DFT results

formula & space group & case & method & result \\
\hline
Ti3CoAu & #63 & - & r2SCAN meta-GGA & magnetic moment per atom 0.26 μ_B/atom \\
CaRh2B2 & #139 & - & r2SCAN meta-GGA & absorption cross section per unit volume of a small sphere in water from 400 to 700 nm 18 μm²/μm³; absorption cross section per unit volume of a small sphere in water from 700 to 1350 nm 9.3 μm²/μm³ \\
Tl3OsBr7 & P1 & - & r2SCAN+rVV10 & E_above_hull 53 meV per atom; atomization energy per atom 2.98 eV/atom; ρ 6.80 g/cm^3; ΔHf (incl. SOC) -0.571 eV/atom \\
ZrCuIn & F-43m & - & r2SCAN meta-GGA & plasma energy ħω_p 0.50 eV; Fermi velocity vF (rms) 2.89 ×10⁵ m/s; ρλ 696 ×10⁻¹⁶ Ω m² \\
Ba2TiSeS3 & #71 & - & r2SCAN+rVV10 & absorption cross section per unit volume of a small sphere in water from 400 to 700 nm 21 μm²/μm³; absorption cross section per unit volume of a small sphere in water from 700 to 1350 nm 1.9 μm²/μm³ \\
Li5TcO6 & #12 & - & r2SCAN meta-GGA & Tc-site Vzz -2.58 ×10²¹ V/m²; EFG asymmetry parameter η at the Tc site 0.27; unsigned quadrupole coupling constant (QCC) of Tc 8.03 MHz; highest Tc NQR frequency 1.33 MHz \\
Sr2Am(PO4)2 & #166 & - & r2SCAN shifted to the HSE06 gap & calculated blueshift of the absorption onset from the bandgap 0.65 eV; threshold energy for direct absorption of 10 per micrometer 3.75 eV; coefficient of direct absorption for 589 nm light 0.00 per μm; limiting efficiency of a 0.5-micrometre-thick solar cell based on the direct absorption spectrum 7.0 % \\
sulvanite Cu3VS4 & #215 & missing vanadium atom (Va_V), optimal growth conditions for forming the defect & r2SCAN with HSE06 band edges & E_form at the VBM (q = -2) 4.82 eV; E_form at the VBM (q = -3) 7.42 eV \\
BaNiIn4 & #63 & - & r2SCAN meta-GGA & mean atoms-in-molecules (AIM) charge on Ba 1.12 e; mean atoms-in-molecules (AIM) charge on Ni -0.61 e; mean atoms-in-molecules (AIM) charge on In -0.13 e \\
C14H18O12S2Zn & P-1 & - & r2SCAN+rVV10 & valence-band separation Ev1 − Ev2 0.20 eV \\
Gd5Ga3 & #130 & - & r2SCAN meta-GGA & reflectivity for light of wavelength 450 nm 44 %; reflectivity for light of wavelength 550 nm 49 %; reflectivity for light of wavelength 633 nm 52 %; reflectivity for light of wavelength 650 nm 54 % \\
quartz-type gallium phosphate(01-12) & - & - & r2SCAN meta-GGA & semilocal electron affinity χ = E_vac − EC 3.04 eV; surface semilocal IP 8.40 eV \\